{"formula": "rhombohedral Pd3 Sb8 Zn1", "sg": "R-3", "case": "Mössbauer hyperfine parameters of 121Sb", "xc": "r²SCAN", "average isomer shift relative to InSb [mm/s]": -1.47}
{"formula": "monoclinic Al2 Ga2 N3 P1", "sg": "Cm", "xc": "optB88-vdW", "density of states N(E) averaged over approximately EF ± 0.2 eV [states/eV per atom]": 0.029}
{"formula": "3R-silver iron oxide", "xc": "r2SCAN+U and HSE06", "high-frequency dielectric constant": 6.12, "ionic permittivity": 7.36, "refractive index": 2.47, "optical anisotropy Δn": 0.133, "normal-incidence reflectance below the band gap": 0.180, "electronic polarizability volume [Å³ per formula unit]": 7.51}
{"formula": "cubic perovskite rubidium lead trichloride", "xc": "r2SCAN+rVV10", "average atomic basin volume of rubidium from Bader analysis [Å^3]": 35.2, "average atomic basin volume of lead from Bader analysis [Å^3]": 22.6, "average atomic basin volume of chlorine from Bader analysis [Å^3]": 38.3}
{"formula": "tetragonal Ag2 Ga2 Sr1", "sg": "P4/nmm", "xc": "r²SCAN", "ε2 at 3 eV excluding the intraband (Drude) term": 4.0, "ε2 at 5 eV excluding the intraband (Drude) term": 4.4}
{"formula": "cubic Ni1 S1 Se1", "sg": "P213", "xc": "MS-B86bl", "density of states N(E) averaged over approximately EF ± 0.4 eV [states/eV per atom]": 0.687}
{"formula": "orthorhombic ordered PbSnSeS0.5Te0.5", "sg": "Pmmm", "xc": "optB86b-vdW", "V/N [A^3/atom]": 28.7}
{"formula": "rhombohedral Ge1 Sc2 Se1", "sg": "R-3m", "xc": "r²SCAN", "thermal expansion coefficient along the a axis at 300 K [ppm/°C]": 11.2, "axial thermal expansivity (1/b)(db/dT) at 300 K [ppm/°C]": 11.2, "c-axis CTE at 300 K [ppm/°C]": 13.0}
{"formula": "EuMgSb", "sg": "I4/mmm", "xc": "HSE", "remark": "doubtful: it includes the strain energy of another functional's geometry", "E_form [eV/atom]": -0.86}
{"formula": "amorphous C0.58H0.42 (2.461 g/cc)", "xc": "r2SCAN+rVV10", "remark": "a learned potential made the glass; the glass is under strong stress", "vibrational specific heat (harmonic, T = 100 K) [kJ/(kg K)]": 0.106, "vibrational specific heat (harmonic, T = 150 K) [kJ/(kg K)]": 0.250, "vibrational specific heat (harmonic, T = 200 K) [kJ/(kg K)]": 0.422, "vibrational specific heat (harmonic, T = 250 K) [kJ/(kg K)]": 0.613, "vibrational specific heat (harmonic, T = 300 K) [kJ/(kg K)]": 0.814, "vibrational specific heat (harmonic, T = 400 K) [kJ/(kg K)]": 1.21}
{"formula": "orthorhombic Nb1 Si1", "sg": "Cmcm", "case": "(010) surface plane, outermost layer Si, subsurface Nb", "xc": "r²SCAN", "surface energy [J m-2]": 1.74}
{"formula": "SrCaS2", "sg": "P4/nmm", "xc": "r2SCAN+rVV10", "B0 [GPa]": 58}
{"formula": "tetragonal Ag2 Mo1 Ni4 Ti1", "sg": "P-4m2", "xc": "r²SCAN", "total magnetic moment per atom [μ_B/atom]": 0.52}
{"formula": "Ti2Sn", "sg": "P63/mmc", "case": "+3% biaxial strain in the (0001) plane, other dimensions held", "xc": "GGA-PBEsol", "minimum optical phonon frequency ω_min at the Γ point (imaginary modes negative) [cm⁻¹]": 79.64}
{"formula": "orthorhombic S6 Sr1 Te3", "sg": "Cmc21", "xc": "HSE", "computed smallest direct band-gap energy Eg,dir [eV]": 1.33, "computed Eg^SOC [eV]": 1.00, "computed SOC-corrected minimum direct gap [eV]": 1.23}
{"formula": "monoclinic Ba2 Ce1 Na1 S4", "sg": "P2/m", "xc": "r2SCAN+rVV10", "electron effective mass [m_0]": 0.57}
{"formula": "orthorhombic B1 Cu1 Se2", "sg": "Pna21", "case": "Mg at the Cu position (Mg_Cu)", "xc": "r2SCAN with HSE06 band edges", "(+/-) thermodynamic transition level above the valence band edge [eV]": 2.01, "(+/-) thermodynamic transition level below the conduction band edge [eV]": 0.59}
{"formula": "orthorhombic Ir3 V1 W2", "sg": "Pmmm", "xc": "r²SCAN", "principal EFG component Vzz at the V site [×10²¹ V/m²]": -2.49, "EFG asymmetry parameter η at the V site": 0.58, "modulus of the vanadium nuclear quadrupole coupling e²Qq/h [MHz]": 3.13, "highest-frequency V NQR line [MHz]": 0.648, "principal EFG component Vzz at the W site [×10²¹ V/m²]": -4.83, "EFG asymmetry parameter η at the W site": 0.84}
{"formula": "rhombohedral Al1 F6 Li2 Na1", "sg": "R-3", "xc": "PET-MAD-S 1.6+D3(BJ) (machine-learned potential)", "remark": "without LO-TO splitting", "ω_max(Γ) [cm⁻¹]": 601}
{"formula": "Cs3RbHg2Sn2", "sg": "Pm", "xc": "HSE", "computed smallest direct band-gap energy Eg,dir [eV]": 0.71, "computed Eg^SOC [eV]": 0.69, "computed SOC-corrected minimum direct gap [eV]": 0.69}
{"formula": "Sr2SiO4", "sg": "Fddd", "case": "at 600 K", "xc": "r²SCAN", "phonon thermal conductivity in the a direction inside one 100 nm grain [W m-1 K-1]": 1.9, "b-axis lattice thermal conductivity of a single 100 nm grain [W m-1 K-1]": 2.3, "κL along c in a single 100 nm grain [W m-1 K-1]": 2.0}
{"formula": "monoclinic As1 S2 Sb2", "sg": "C2/m", "case": "Br at the S position (Br_S), most favourable growth environment for this defect, position 4i, (x, y, z) = (0.2, 0, 0.74)", "xc": "r2SCAN+rVV10 with HSE06 band edges", "remark": "further charges may be stable", "formation energy at the VBM for charge state +1 [eV]": 0.19, "formation energy at the VBM for charge state 0 [eV]": 0.83}
{"formula": "trigonal Ca1 Hf1 Ir1 O6", "sg": "P-31c", "xc": "r²SCAN", "C11 [GPa]": 236, "C12 [GPa]": 113, "C13 [GPa]": 69.1, "C33 [GPa]": 102, "C44 [GPa]": 48.7, "C15 [GPa]": 9.7}
{"formula": "orthorhombic Ca2 O4 Zr1", "sg": "Pbam", "case": "conduction electrons", "xc": "HSE06+SOC", "highest power factor normalised by the relaxation time at 300 K with a Seebeck coefficient of magnitude no less than 100 microvolts per K [×10¹⁰ W/(m K² s)]": 5.3}
{"formula": "Ti5Ge2Si2", "sg": "Cmce", "xc": "r²SCAN", "principal EFG component Vzz at the Ge site [×10²¹ V/m²]": 8.77, "EFG asymmetry parameter η at the Ge site": 0.24, "modulus of the germanium nuclear quadrupole coupling e²Qq/h [MHz]": 41.6, "highest-frequency Ge NQR line [MHz]": 6.90, "principal EFG component Vzz at the Si site [×10²¹ V/m²]": 1.88, "EFG asymmetry parameter η at the Si site": 0.04}
{"formula": "tetragonal Pd1 Pt6 Sc1", "sg": "P4/mmm", "xc": "r²SCAN", "principal EFG component Vzz at the Sc site [×10²¹ V/m²]": -0.91, "EFG asymmetry parameter η at the Sc site": 0.00, "modulus of the scandium nuclear quadrupole coupling e²Qq/h [MHz]": 4.82, "highest-frequency Sc NQR line [MHz]": 1.03, "principal EFG component Vzz at the Pd site [×10²¹ V/m²]": -4.62, "EFG asymmetry parameter η at the Pd site": 0.00}
{"formula": "ZnGaSb2", "sg": "I-42d", "xc": "r2SCAN+rVV10", "computed bandgap [eV]": 0.00}
{"formula": "C38-type manganese aluminum germanide", "xc": "r2SCAN+DMFT at 600 K with a fixed double counting", "minimum of the magnetic-ion character at the VBM and at the CBM (DMFT, 0 if gapless or if the gap is set by a wide band) [%]": 0.00}
{"formula": "tetragonal Bi3 Ga1 Hf2", "sg": "P-4m2", "xc": "r²SCAN", "modulus of the gallium nuclear quadrupole coupling e²Qq/h [MHz]": 45.0, "highest-frequency Ga NQR line [MHz]": 22.5}
{"formula": "monoclinic Cu1 Ga1", "sg": "C2/m", "xc": "r²SCAN", "minimum copper–gallium bond distance d_min [Å]": 2.46}
{"formula": "LaYTe3", "sg": "Cmcm", "case": "Y on La's site, in the growth that favours it most", "xc": "r2SCAN+rVV10 with HSE06 band edges", "defect formation energy at mid-gap [eV]": 0.28}
{"formula": "monoclinic ordered Zr0.5Ti0.5Se2", "sg": "P2/m", "xc": "r2SCAN+rVV10", "C44 [GPa]": 12.5, "C55 [GPa]": 12.5, "C66 [GPa]": 47.2, "C15 [GPa]": 3.6, "C25 [GPa]": -3.5, "C35 [GPa]": 0.1}